Calculations on V3Ta3Ba8O23 (No. 160) with r2SCAN yield a net magnetic moment of 0.00 μB per formula unit.